## YCu4Ga (Cmmm)
PET-OMat-S (machine-learned potential) results
cell volume: 184.5 Å³
number of atoms in the cell: 12
volume per atom: 15.37 Å³

## ZrZn5 (P2/m, monoclinic)
vdW-DF3-opt1 results
unit cell volume: 92.03 Å³
number of formula units Z: 1
volume per atom: 15.34 Å³

## InGaS2 (Pnma)
r²SCAN+rVV10 results
conventional cell volume: 373.6 Å³
number of formula units Z: 4

## MgSc2Ni (P4/mmm, tetragonal)
DFT (LDA) results
cell volume V: 72.76 Å³
number of atoms in the cell: 4

## Hf4CTe5 (C2/m, monoclinic)
DFT-r2SCAN results
unit cell volume: 498.4 Å³
number of formula units Z: 2
volume per atom: 24.92 Å³

## Ti6NbAlC4 (P-6m2)
PET-MAD-S 1.6 (machine-learned potential) results
unit cell volume (12 atoms): 155.0 Å³

## TiSi (titanium monosilicide) (Cmmm, orthorhombic)
DFT-PBEsol results
unit-cell volume (Z = 2): 56.40 Å³

## NiZn5 (Amm2)
DFT-r2SCAN results
volume of the conventional unit cell (12 atoms): 156.5 Å³
volume per atom: 13.04 Å³

## Ta2NbGe6 (C222, orthorhombic)
DFT-PBE results
cell volume V: 294.9 Å³
number of formula units Z: 2

## Th3P4-type La3S4
optB88-vdW results
conventional cell volume (28 atoms): 668.1 Å³
volume per atom: 23.86 Å³

## SrCaPt2Ga (Imm2, orthorhombic)
DFT-HSE06 results
unit cell volume (Z = 2): 226.6 Å³

## CoMnNi (P3m1, trigonal)
SevenNet-0 (machine-learned potential) results
conventional cell volume (Z = 1): 32.51 Å³
volume per atom: 10.84 Å³

## RaB2H6 (R3m)
r²SCAN+SOC results
unit-cell volume (hexagonal axes): 322.5 Å³
number of atoms in the cell: 27
volume per atom: 11.95 Å³

## CuInO2 (R3m)
PET-MAD-S 1.6 (machine-learned potential) results
unit cell volume (hexagonal axes, Z = 3): 162.3 Å³
volume per atom: 13.52 Å³

## Ta3C2O (C2/m, monoclinic)
DFT-r2SCAN results
cell volume: 271.9 Å³
number of atoms in the cell: 24

## V3GaC2 (P63/mmc, hexagonal)
DFT-r2SCAN results
volume of the conventional unit cell (12 atoms): 129.8 Å³